{"compound": "tetragonal CoRhGa2", "space_group": "P4/mmm", "method": "r2SCAN", "Drude plasma frequency [eV]": 4.09, "rms band velocity at the Fermi level [×10⁵ m/s]": 4.72, "electrical resistivity times electron MFP [×10⁻¹⁶ Ω m²]": 16.9, "lowest plasma frequency ωp [eV]": 4.03, "maximum plasma frequency [eV]": 4.20, "electrical resistivity times electron mean free path (ρ·λ) for transport along the best axis [×10⁻¹⁶ Ω m²]": 15.4}
{"compound": "monoclinic V2GaAl2", "space_group": "C2/c", "method": "r2SCAN", "Drude plasma frequency [eV]": 1.58, "rms band velocity at the Fermi level [×10⁵ m/s]": 1.86, "electrical resistivity times electron MFP [×10⁻¹⁶ Ω m²]": 40.4, "lowest plasma frequency ωp [eV]": 1.50, "maximum plasma frequency [eV]": 1.73, "electrical resistivity times electron mean free path (ρ·λ) for transport along the best axis [×10⁻¹⁶ Ω m²]": 36.1}
{"compound": "monoclinic germanium ditelluride", "space_group": "C2/c", "method": "r2SCAN+rVV10", "Drude plasma frequency [eV]": 0.84, "rms band velocity at the Fermi level [×10⁵ m/s]": 3.48, "electrical resistivity times electron MFP [×10⁻¹⁶ Ω m²]": 253, "lowest plasma frequency ωp [eV]": 0.70, "maximum plasma frequency [eV]": 1.04, "electrical resistivity times electron mean free path (ρ·λ) for transport along the best axis [×10⁻¹⁶ Ω m²]": 168}
{"compound": "triclinic BaIrGa3", "space_group": "P-1", "method": "r2SCAN", "Drude plasma frequency [eV]": 1.43, "rms band velocity at the Fermi level [×10⁵ m/s]": 2.97, "electrical resistivity times electron MFP [×10⁻¹⁶ Ω m²]": 81.2, "lowest plasma frequency ωp [eV]": 1.16, "maximum plasma frequency [eV]": 1.70, "electrical resistivity times electron mean free path (ρ·λ) for transport along the best axis [×10⁻¹⁶ Ω m²]": 59.4}
{"compound": "cubic Pb2MgReO6", "space_group": "Fm-3m", "method": "r2SCAN", "Drude plasma frequency [eV]": 2.33, "rms band velocity at the Fermi level [×10⁵ m/s]": 2.79, "electrical resistivity times electron MFP [×10⁻¹⁶ Ω m²]": 27.1, "spin polarization P of the electric current [%]": 100}
{"compound": "orthorhombic BaPt2Al", "space_group": "Pmmn", "method": "r2SCAN", "Drude plasma frequency [eV]": 4.34, "rms band velocity at the Fermi level [×10⁵ m/s]": 6.92, "electrical resistivity times electron MFP [×10⁻¹⁶ Ω m²]": 19.4, "lowest plasma frequency ωp [eV]": 1.61, "maximum plasma frequency [eV]": 5.29, "electrical resistivity times electron mean free path (ρ·λ) for transport along the best axis [×10⁻¹⁶ Ω m²]": 12.6}
{"compound": "rhombohedral Ti2Ni2SnSb", "space_group": "R3m", "method": "r2SCAN", "Drude plasma frequency [eV]": 2.73, "rms band velocity at the Fermi level [×10⁵ m/s]": 2.92, "electrical resistivity times electron MFP [×10⁻¹⁶ Ω m²]": 20.0, "lowest plasma frequency ωp [eV]": 2.65, "maximum plasma frequency [eV]": 2.87, "electrical resistivity times electron mean free path (ρ·λ) for transport along the best axis [×10⁻¹⁶ Ω m²]": 18.1}
{"compound": "HfNbSi2P2", "space_group": "P4mm", "method": "r2SCAN", "Drude plasma frequency [eV]": 3.92, "rms band velocity at the Fermi level [×10⁵ m/s]": 6.34, "electrical resistivity times electron MFP [×10⁻¹⁶ Ω m²]": 21.3, "lowest plasma frequency ωp [eV]": 2.15, "maximum plasma frequency [eV]": 4.56, "electrical resistivity times electron mean free path (ρ·λ) for transport along the best axis [×10⁻¹⁶ Ω m²]": 16.0}
{"compound": "YbMgGe", "space_group": "Pnma", "method": "r2SCAN", "Drude plasma frequency [eV]": 1.46, "rms band velocity at the Fermi level [×10⁵ m/s]": 1.77, "electrical resistivity times electron MFP [×10⁻¹⁶ Ω m²]": 47.1, "lowest plasma frequency ωp [eV]": 1.18, "maximum plasma frequency [eV]": 1.75, "electrical resistivity times electron mean free path (ρ·λ) for transport along the best axis [×10⁻¹⁶ Ω m²]": 33.2}
{"compound": "tetragonal Fe3Co5", "space_group": "P4/mmm", "method": "r2SCAN", "Drude plasma frequency [eV]": 7.13, "rms band velocity at the Fermi level [×10⁵ m/s]": 5.45, "electrical resistivity times electron MFP [×10⁻¹⁶ Ω m²]": 7.34, "lowest plasma frequency ωp [eV]": 7.09, "maximum plasma frequency [eV]": 7.22, "electrical resistivity times electron mean free path (ρ·λ) for transport along the best axis [×10⁻¹⁶ Ω m²]": 6.64}
{"compound": "monoclinic La6Ag2N", "space_group": "P21/c", "method": "r2SCAN", "Drude plasma frequency [eV]": 1.77, "rms band velocity at the Fermi level [×10⁵ m/s]": 2.01, "electrical resistivity times electron MFP [×10⁻¹⁶ Ω m²]": 34.0, "lowest plasma frequency ωp [eV]": 1.56, "maximum plasma frequency [eV]": 1.98, "electrical resistivity times electron mean free path (ρ·λ) for transport along the best axis [×10⁻¹⁶ Ω m²]": 27.6}
{"compound": "Sc4Cu3Ga16", "space_group": "P4/mmm", "method": "r2SCAN", "Drude plasma frequency [eV]": 4.03, "rms band velocity at the Fermi level [×10⁵ m/s]": 5.27, "electrical resistivity times electron MFP [×10⁻¹⁶ Ω m²]": 17.6, "lowest plasma frequency ωp [eV]": 3.37, "maximum plasma frequency [eV]": 4.32, "electrical resistivity times electron mean free path (ρ·λ) for transport along the best axis [×10⁻¹⁶ Ω m²]": 15.8}